Calculated properties

[r2SCAN] AlSi (R-3m): mass density = 2.16 g/cc, E_hull (compound itself excluded from the hull) = 245 meV per atom, cohesive energy of the solid = 3.89 eV/atom, DOS at E_F = 0.30 per eV per atom
[r2SCAN+rVV10] ordered Ga0.5Al0.5Sb(101) (I-42d), half a layer of Sb termination above Ga, Sb and Al: surface energy γ = 0.85 J/m²
[r2SCAN] D022 NbNi3(112), NbNi3 termination above NbNi3: surface energy γ = 2.41 J/m²
[HSE06] Ga2Ge2O8Sr (P2_1/c): theoretical band-gap energy = 5.16 eV
[r2SCAN] Sr5Pd2Ag (I4/mcm): strontium 4d density of states at the Fermi energy per eV per strontium atom = 0.70, palladium 4d density of states at the Fermi energy per eV per palladium atom = 0.11, silver 4d density of states at the Fermi energy per eV per silver atom = 0.029
[HSE06] In2Na2S6Si (Cc), substitutional Al on the Si site, 1-in-4 replacement: theoretical largest energy gap near the Fermi level = 1.786 eV, theoretical gap between the highest occupied and lowest unoccupied levels = 1.621 eV, total spin moment per cell = 1 μB, maximum local spin moment = 0.347 μB [measured: undoped In2Na2S6Si (monoclinic, Cc): band gap 3.27 eV]
[r2SCAN+rVV10 with HSE06 band edges] 2H-S2W (P6_3/mmc), W-on-S antisite defect: ZPL energy for electron capture by the +1 charge state = 0.85 eV, Franck–Condon shift for electron capture at charge +1 = 0.06 eV, PL peak position for radiative electron capture by the +1 charge state = 0.79 eV, 300 K emission peak width (FWHM) for capture of a CBM electron by the +1 charge state = 0.13 eV
[r2SCAN] O3S4Sr3V2(12-30) (P6_3), Sr (out of Sr2O) termination above O, S, O (out of OS), S (out of OS), VS, SrO (out of Sr2O) and S, from the bulk band edges: surface electron affinity (EA) = 3.16 eV
[SevenNet-l3i5 (machine-learned potential)] CdLi2SeSiTe3 (Cm): lowest ω_opt(Γ) (< 0 if imaginary) = 44.24 cm^-1
[r2SCAN+rVV10] As2CuSr2 (C2/m): principal component of the electric field gradient at the copper site = 8.09 ×10²¹ V/m², quadrupole asymmetry parameter for copper = 0.27, absolute value of the nuclear quadrupole coupling constant of copper = 43.0 MHz, highest nuclear quadrupole resonance frequency of copper = 21.8 MHz
[r2SCAN] shandite-type Pd3S2Tl2: free-carrier plasma frequency = 2.9 eV, rms electron speed at E_F = 0.37 ×10⁶ m/s, total DOS at the Fermi level (both spins) = 0.46 per eV per atom, λ = 0.44, transport electron-phonon coupling constant = 0.48, phonon energy ħω where cumulative λ_tr(ω) reaches λ_tr/2 = 8.3 meV
[r2SCAN] HfO4Pb (Pmmm): lowest ω_opt(Γ) (< 0 if imaginary) = 47.35 cm^-1, directionally averaged lattice thermal conductivity κ_L at 300 K = 14.09 W m⁻¹ K⁻¹, mean κ_lat of the monoisotopic crystal at T = 300 K = 14.13 W m⁻¹ K⁻¹
[r2SCAN] Cd5O6Zn (C2/m): net spin moment = 0.00 μB/atom
[rev-vdW-DF2] Al2As2GaP (Imm2), strained +4.5% in shear between [100] and [001]: harmonic average of the effective mass of holes over crystal directions = 0.219 m_0, E(ε) − E(0) = 7.790 meV per atom, shearing stress = 2.466 GPa
[PBEsol] kesterite AgCuS4SnZn: lowest ω_opt(Γ) (< 0 if imaginary) = 53.70 cm^-1
[r2SCAN] F2La(102) (I4/mmm) (remark: perhaps lowered by a distortion): surface energy γ = 0.27 J/m²
[r2SCAN] CuHf4Mn3 (Pmmm): average Bader volume per Hf atom = 16.2 Å^3, average Bader volume per Mn atom = 18.3 Å^3, average Bader volume per Cu atom = 18.3 Å^3
[PET-OMat-S (machine-learned potential)] CoPd4Y5 (P4/mmm): C44 = 30.91 GPa, polycrystalline Poisson's ratio ν (Hill average) = 0.336, longitudinal sound speed in the polycrystalline material = 4.255 km/s, transverse sound velocity v_t of the polycrystalline aggregate = 2.115 km/s, θ_D from elastic constants = 255.4 K
[PET-MAD-S 1.6 (machine-learned potential)] KO2RbZn (I4mm): bulk elastic modulus = 33 GPa
[r2SCAN+rVV10] Mg2ZnTe3 (Cc): magnesium phonon band centre = 230 cm^-1, zinc phonon band centre = 134 cm^-1, tellurium phonon band centre = 101 cm^-1
[r2SCAN] CIrLa8Pt2 (P2/m): bare intraband plasma frequency ħω_p = 1.86 eV, minimum unscreened ħω_p over polarizations = 1.52 eV, lowest plasmon excitation energy = 11.01 eV, localized surface plasmon resonance quality factor −ε_1/ε_2 at 633 nm = 0.05, solar absorptance α_s (opaque) = 47 %, visible transmittance T_vis at a film thickness of 10 nm = 35 %
[r2SCAN] Ti2GeSi (P21/m): orientation-averaged linear expansion coefficient α(300 K) = 9.1 ppm/°C, mean coefficient of linear thermal expansion from 300 to 1000 K = 10.1 ppm/°C, coefficient of thermal expansion at 300 K in the full quasiharmonic approximation = 9.4 ppm/°C, electronic thermal expansion coefficient α_el = 0.1 ppm/°C, average Gruneisen parameter at 300 K = 1.61, thermal pressure coefficient at 300 K = 3.8 MPa/K
[r2SCAN] AsBaBiO5 (P-1): Pugh's ductility index (B/G) = 1.56, longitudinal sound velocity = 3.36 km/s, sound velocity v_T (shear mode) = 1.98 km/s, average sound velocity = 2.19 km/s, Debye temp. = 252 K, minimum phonon thermal conductivity = 0.61 W m⁻¹ K⁻¹
[r2SCAN] Laves phase Ni3SiTi2: unscreened plasma frequency = 3.26 eV, rms band velocity at the Fermi level = 2.38 ×10⁵ m/s, ρ·λ = 12.5 ×10⁻¹⁶ Ω m², smallest principal plasma frequency = 2.73 eV, maximum plasma frequency = 4.11 eV, ρλ product along the best axis = 8.91 ×10⁻¹⁶ Ω m²